YF3 (P6_3/m, #176), mobile holes (h⁺) / r2SCAN+SOC / 300 K Seebeck coefficient when doped to 1e+18 carriers per cubic centimeter 712 μV K⁻¹ / 300 K Seebeck coefficient when doped to 1e+19 carriers per cubic centimeter 513 μV K⁻¹ / 300 K Seebeck coefficient when doped to 1e+20 carriers per cubic centimeter 316 μV K⁻¹ / 300 K Seebeck coefficient when doped to 1e+21 carriers per cubic centimeter 127 μV K⁻¹
Y2MnO2Se2 (P-4m2) / DFT-r2SCAN / T_N 189 K / mean-field critical temperature 503 K / Curie–Weiss temperature -559 K / magnon bandwidth W 53 meV / spin-wave velocity along the fastest direction 21 km s⁻¹
AgMg4Sr5 (P4/mmm, #123) / DFT-r2SCAN / density of states at the Fermi energy 0.86 per eV per atom
Tl2CdSnTe4 (I-42m), holes / HSE06+SOC / 600 K Seebeck coefficient when doped to 1e+18 carriers per cubic centimeter 480 μV K⁻¹ / 600 K Seebeck coefficient when doped to 1e+19 carriers per cubic centimeter 290 μV K⁻¹ / 600 K Seebeck coefficient when doped to 1e+20 carriers per cubic centimeter 118 μV K⁻¹ / 600 K Seebeck coefficient when doped to 1e+21 carriers per cubic centimeter 50 μV K⁻¹